DFT results

Task: estimate the r2SCAN result for Pd4BiTe7 (space group No. 146).
Answer: crystal density 8.53 g/cm^3, formation energy with respect to competing phases 33 meV atom⁻¹, E_coh 3.18 eV/atom and DOS at the Fermi level 0.56 per eV per atom

Q: What does r2SCAN give for AuNiTe (space group No. 12)?
A: The crystal density is 11.44 g/cm^3, the formation energy with respect to competing phases is 43 meV atom⁻¹, the E_coh is 3.54 eV/atom and the DOS at the Fermi level is 0.48 per eV per atom.

Task: estimate the r2SCAN+rVV10 result for Li2Ag4Ca3Mg3F18 (space group P4/mmm).
Answer: crystal density 4.53 g/cm^3, formation energy with respect to competing phases 31 meV atom⁻¹ and E_coh 4.63 eV/atom

Task: estimate the r2SCAN+rVV10 result for BiCdAs (space group No. 24).
Answer: crystal density 7.71 g/cm^3, formation energy with respect to competing phases 67 meV atom⁻¹, E_coh 2.34 eV/atom and DOS at the Fermi level 0.02 per eV per atom